First-principles data

- C₁₂H₁₀MgO₅S [C2/c, #15]: r²SCAN+rVV10 conventional cell volume 1268 Å³, number of formula units Z 4
- Ti₆C₄P [Cmcm, #63]: r2SCAN cell volume (44 atoms) 510.8 Å³
- Fe₂PtNi₉ [Cmmm, #65]: PBEsol cell volume V 263.4 Å³, number of atoms in the cell 24
- Ni₄GeSi₃ [Pm, #6]: PBEsol cell volume 97.49 Å³, number of atoms in the cell 8
- LaTiSnO6 [I-4]: PBEsol cell volume (18 atoms) 241.8 Å³
- Ga₄SnSe₈ [R3m, #160]: PET-MAD-S 1.6 (machine-learned potential) unit cell volume (hexagonal axes, Z = 3) 922.0 Å³
- MnFe [C2/m, #12]: r2SCAN cell volume 104.9 Å³, number of atoms in the cell 8
- Mg₂Y [I4/mmm, #139]: r2SCAN unit cell volume 155.6 Å³, number of atoms in the cell 6, volume per atom 25.94 Å³
- Rb₂SrSn₂S₄ [C2/m, #12]: r²SCAN+rVV10 unit cell volume 533.5 Å³, number of formula units Z 2
- SrCa₃Ge₂S₈ [C2, #5]: PET-OMat-S (machine-learned potential) unit cell volume 731.9 Å³, number of atoms in the cell 28
- Gd₄O₅ [P3̄m1, #164]: r2SCAN unit-cell volume (Z = 7) 1000 Å³
- La₂TiFeO₆ [Fm3̄m, #225]: PBE unit cell volume 496.2 Å³, number of formula units Z 4